Simulation summary

La2Ru [#12] by r2SCAN+rVV10 -> optical reflectivity R at 450 nm 57 %, optical reflectivity R at 550 nm 57 %, optical reflectivity R at 633 nm 56 %, optical reflectivity R at 650 nm 55 %
ScCo2As2 [P4/nmm] by r2SCAN -> optical reflectivity R at 450 nm 48 %, optical reflectivity R at 550 nm 51 %, optical reflectivity R at 633 nm 49 %, optical reflectivity R at 650 nm 48 %
TiNiRuGa [F-43m] by r2SCAN -> optical reflectivity R at 450 nm 53 %, optical reflectivity R at 550 nm 50 %, optical reflectivity R at 633 nm 49 %, optical reflectivity R at 650 nm 50 %
HfNi5Sb [#123] by r2SCAN -> optical reflectivity R at 450 nm 60 %, optical reflectivity R at 550 nm 65 %, optical reflectivity R at 633 nm 67 %, optical reflectivity R at 650 nm 66 %
Sc3Pd2Zn [#123] by r2SCAN -> optical reflectivity R at 450 nm 32 %, optical reflectivity R at 550 nm 42 %, optical reflectivity R at 633 nm 57 %, optical reflectivity R at 650 nm 59 %
TiNbSe4 [#12] by r2SCAN+rVV10 -> optical reflectivity R at 450 nm 26 %, optical reflectivity R at 550 nm 31 %, optical reflectivity R at 633 nm 41 %, optical reflectivity R at 650 nm 43 %
SrPt2ZnGa2 [#164] by r2SCAN -> optical reflectivity R at 450 nm 40 %, optical reflectivity R at 550 nm 60 %, optical reflectivity R at 633 nm 68 %, optical reflectivity R at 650 nm 68 %
Pt3Sn2Ge2 [C2/m] by r2SCAN -> optical reflectivity R at 450 nm 53 %, optical reflectivity R at 550 nm 55 %, optical reflectivity R at 633 nm 57 %, optical reflectivity R at 650 nm 57 %